r2SCAN meta-GGA gives Pt3YSi (I4mm) a unit cell volume (Z = 2) of 175.9 Å³.

SevenNet-0 (machine-learned potential) predicts that Fe4SrBaSe8 (P4/m) (remark: not the ground state) has a unit-cell volume of 335.5 Å³, a number of formula units Z of 1 and a volume per atom of 23.96 Å³.

DFT (PBEsol) gives Ni4Zr3Ge2Si2 (Immm) a conventional cell volume (22 atoms) of 314.3 Å³.

r²SCAN+rVV10 predicts that (H3O)C2O2Cl3·5H2O (P-1) has a unit cell volume of 527.8 Å³, a number of formula units Z of 2 and a volume per atom of 10.15 Å³.

PBE+D3 predicts that ZrGeO4 (I41/a) has a volume of the conventional unit cell of 253.7 Å³, a number of atoms in the cell of 24 and a volume per atom of 10.57 Å³.

HSE06 hybrid DFT gives TiN (P63/mmc) a cell volume V (4 atoms) of 38.72 Å³ and a volume per atom of 9.681 Å³.

r²SCAN+rVV10 gives CaTl3Na3Cl8 (R-3m) a unit cell volume (hexagonal axes) of 1256 Å³ and a number of atoms in the cell of 45.

SCAN predicts that AlGa2P2Sb (I-4m2) has a conventional cell volume (12 atoms) of 273.9 Å³ and a volume per atom of 22.83 Å³.

r2SCAN meta-GGA gives Mn8Sn (I4/mmm) a cell volume of 208.0 Å³ and a number of formula units Z of 2.

r2SCAN meta-GGA predicts that HgSnBiAs (I212121) has a unit-cell volume (Z = 4) of 529.5 Å³ and a volume per atom of 33.09 Å³.

optPBE-vdW predicts that Ga2Mg2O2Se3 (P-3m1) has a conventional cell volume of 173.5 Å³, a number of atoms in the cell of 9 and a volume per atom of 19.27 Å³.

DFT (PBEsol) gives BeCd2MgSe4 (Pm) a unit cell volume (8 atoms) of 196.1 Å³.

PET-OMAD-S (machine-learned potential) predicts that Lu2AsTe (P63/mmc) has a unit-cell volume (Z = 2) of 198.3 Å³.

DFT (PBEsol) gives Lu2O2S (P-3m1) a cell volume V (5 atoms) of 75.64 Å³.

DFT (PBEsol) predicts that Fe3MgSn2 (P6/mmm) has a unit cell volume (Z = 1) of 101.7 Å³ and a volume per atom of 16.96 Å³.

r2SCAN meta-GGA predicts that EuNiP (P-6m2) has a conventional cell volume (Z = 1) of 55.50 Å³.

PET-OMat-S+D3(BJ) (machine-learned potential) predicts that GeSi7C8 (R3m) has a unit cell volume (hexagonal axes) of 502.2 Å³ and a number of formula units Z of 3.

r2SCAN meta-GGA predicts that Ga4PAs2Bi (P-4m2) has a conventional cell volume (8 atoms) of 193.1 Å³.

DFT (PBEsol) gives WAlN2 (P3m1) a unit cell volume (8 atoms) of 88.54 Å³.

DFT-LDA predicts that 1T'-molybdenum ditelluride has a volume of the unit cell of 297.6 Å³ and a number of formula units Z of 4.

DFT (PBEsol) gives cubic perovskite thallium manganese fluoride a volume of the unit cell of 74.48 Å³ and a number of atoms in the cell of 5.

r2SCAN meta-GGA predicts that HgTe (mercury telluride) (F-43m) has a cell volume of 284.7 Å³ and a number of atoms in the cell of 8.

PET-OMat-S (machine-learned potential) gives Zr4Co4BiSb3 (P-43m) a volume of the unit cell of 230.1 Å³, a number of formula units Z of 1 and a volume per atom of 19.18 Å³.

r²SCAN+SOC gives Ga2IrSc5 (I4/mmm) a unit cell volume (16 atoms) of 305.0 Å³ and a volume per atom of 19.06 Å³.

DFT (PBEsol) predicts that GaZnAgSr (Cm) (remark: doubtful: it relaxed to a cell whose proportions differ from the given one's by over 8%) has a volume of the unit cell of 184.8 Å³ and a number of atoms in the cell of 8.

r²SCAN+rVV10 predicts that MnF3 (manganese(III) fluoride) (C2/c) has a conventional cell volume of 193.4 Å³ and a number of formula units Z of 4.

r²SCAN+D3(BJ) gives Pt3TeS5 (Cm) a volume of the unit cell (Z = 2) of 355.6 Å³.

DFT (PBEsol) predicts that BaZnOS (Cmcm) has a unit cell volume (Z = 4) of 303.6 Å³ and a volume per atom of 18.97 Å³.

PBEsol+D3(BJ) predicts that ordered ZnSn0.5Si0.5SbP (P1) has a unit cell volume (8 atoms) of 188.9 Å³.

r²SCAN+rVV10 gives K3PoF (Pm-3m) a unit cell volume (5 atoms) of 147.3 Å³.

r2SCAN meta-GGA predicts that NbHfSrBaO6 (F-43m) has a conventional cell volume of 552.3 Å³ and a number of atoms in the cell of 40.

r²SCAN+rVV10 gives TeO3 (tellurium trioxide) (Cmcm) a unit-cell volume of 635.0 Å³ and a number of formula units Z of 12.